Computed values

* CaAs (P6̄2m): PET-OMat-S (machine-learned potential) cell volume V (Z = 6) 322.5 Å³
* Sc8O7N (R-3m): r2SCAN conventional cell volume (hexagonal axes, Z = 3) 529.4 Å³
* Co₄FeRu₃ (Im3̄m): SevenNet-l3i5 (machine-learned potential) cell volume V 191.2 Å³, number of atoms in the cell 16
* PtPdGe (P4/nmm): r2SCAN unit cell volume 95.45 Å³, number of atoms in the cell 6, volume per atom 15.91 Å³
* BiInO₃ (R3̄): r2SCAN conventional cell volume (hexagonal axes) 429.9 Å³, number of formula units Z 6
* LiBiO₂ (P4/nmm): r2SCAN+D3(BJ) volume of the conventional unit cell 109.4 Å³, number of atoms in the cell 8
* Y4TaSbNb2O16 (C2): PBEsol cell volume V 581.5 Å³, number of atoms in the cell 48, volume per atom 12.11 Å³
* Zr₂Au₄Ag₃ (C2/m): PET-MAD-S 1.6 (machine-learned potential) volume of the unit cell 328.9 Å³, number of atoms in the cell 18
* CaCd2As2 (P-3m1): PBEsol unit cell volume 117.6 Å³, number of formula units Z 1
* GaBiSe2 (C2/c): PBEsol conventional cell volume 404.1 Å³, number of formula units Z 4
* BaSrZnGe (F-43m): r2SCAN unit-cell volume (16 atoms) 494.1 Å³
* KNbO₂ (P6₃/mmc): PBEsol cell volume 99.45 Å³, number of atoms in the cell 8
* PbCdI4 (P21/c): r2SCAN+rVV10 volume of the unit cell 1002 Å³, number of atoms in the cell 24
* CsSbSCl2 (Cm): r2SCAN+rVV10 unit cell volume (10 atoms) 327.6 Å³
* Ba₃HfZr₂O₉ (Cmmm): PBEsol cell volume 437.8 Å³, number of atoms in the cell 30
* Bi₂IrSe₅ (P1̄): r2SCAN+rVV10 cell volume V 861.8 Å³, number of formula units Z 4
* In₂GaAlO₄ (P3̄m1): PBEsol unit cell volume 97.64 Å³, number of formula units Z 1
* HfSn₃O₈ (Cmmm): PBEsol+U unit cell volume (24 atoms) 294.8 Å³
* Li₂Sn₃GeTe₆ (C2/m): r2SCAN unit cell volume 674.4 Å³, number of atoms in the cell 24
* Cu3ScAl2O6 (C2/m): r2SCAN conventional cell volume 259.7 Å³, number of formula units Z 2, volume per atom 10.82 Å³
* CsCu5S3 (Pmma): r2SCAN volume of the conventional unit cell (18 atoms) 337.0 Å³, volume per atom 18.72 Å³
* Zr₄Os₂N (Fd3̄m): r2SCAN unit-cell volume 1902 Å³, number of atoms in the cell 112
* Li3CoF6 (R-3): PBE unit cell volume (hexagonal axes) 623.0 Å³, number of atoms in the cell 60
* CaPb2SnTe4 (P2/m): mBEEF unit-cell volume 269.6 Å³, number of atoms in the cell 8
* NaPdPSe4 (I4/mcm): PBEsol volume of the conventional unit cell (28 atoms) 722.8 Å³
* wurtzite InN (P63mc): PBE+D3(BJ) cell volume 63.96 Å³, number of formula units Z 2
* SnSi₃CGe₃ (R3m): LDA volume of the conventional unit cell (hexagonal axes) 459.8 Å³, number of formula units Z 3, volume per atom 19.16 Å³
* C₂₄H₂₂CuN₄O₈ (P1̄): r2SCAN+rVV10 conventional cell volume (Z = 1) 561.1 Å³
* RbBa₄Bi₃O (I4/mcm): r2SCAN+rVV10 unit cell volume 1377 Å³, number of atoms in the cell 36
* Lu₂O(CO₃)₂ (P4₂/m): r2SCAN unit cell volume (Z = 2) 319.2 Å³
* HgZn₄Se₃Te₂ (R3m): PET-OMAD-S (machine-learned potential) unit cell volume (hexagonal axes) 770.5 Å³, number of atoms in the cell 30
* Pb₂Sn₂Se₂TeS (Pmm2): PBEsol conventional cell volume 223.3 Å³, number of atoms in the cell 8